Calculated properties

Calculations on As1 Au1 Li2 O4 (P-42m) with SevenNet-l3i5 (machine-learned potential) yield a volume of the unit cell (Z = 1) of 105.0 Å³ and a volume per atom of 13.13 Å³.